- AlCuS$_{3}$Sr (P2$_{1}$/m): r2SCAN E above hull 103 meV/atom, cohesive energy per atom 4.39 eV atom⁻¹, ρ$_{calc}$ 3.91 g/cm³
- AtLuTe (Pmmn): r2SCAN+rVV10 E above hull 2 meV/atom, ρ$_{calc}$ 7.56 g/cm³, formation energy per atom including spin-orbit coupling -1.340 eV atom⁻¹
- CsHg2AuBr8 (P-1): r2SCAN+rVV10 E above hull 50 meV/atom, cohesive energy per atom 2.16 eV atom⁻¹, ρ$_{calc}$ 5.48 g/cm³, formation energy per atom including spin-orbit coupling -0.662 eV atom⁻¹
- LaGaZrO5 (C2/c): r2SCAN E above hull 33 meV/atom, cohesive energy per atom 6.57 eV atom⁻¹, ρ$_{calc}$ 5.63 g/cm³
- C$_{13}$H$_{12}$Br$_{2}$N$_{2}$Zn (P$\bar{1}$): r2SCAN+rVV10 E above hull 185 meV/atom, cohesive energy per atom 4.87 eV atom⁻¹, ρ$_{calc}$ 2.05 g/cm³
- Co$_{6}$O$_{25}$Sr$_{12}$Zn$_{2}$ (C2/m): r2SCAN+U E above hull 27 meV/atom, ρ$_{calc}$ 5.39 g/cm³
- KAuPSeS2 (C2/m, #12): r2SCAN+rVV10 E above hull 2 meV/atom, cohesive energy per atom 3.50 eV atom⁻¹, ρ$_{calc}$ 4.62 g/cm³, formation energy per atom including spin-orbit coupling -0.633 eV atom⁻¹
- CdFr$_{2}$Te$_{2}$ (Ibam): r2SCAN+rVV10 E above hull 0.0 meV/atom, ρ$_{calc}$ 5.80 g/cm³, formation energy per atom including spin-orbit coupling -1.039 eV atom⁻¹